First-principles data

According to DFT (r2SCAN), beta-MoGe2 (I4/mmm) has a unit-cell volume (Z = 2) of 90.24 Å³ and a volume per atom of 15.04 Å³.

At the hybrid DFT (HSE06) level, BeGe4O9 (P21/m) shows a unit-cell volume of 257.0 Å³ and a number of formula units Z of 2.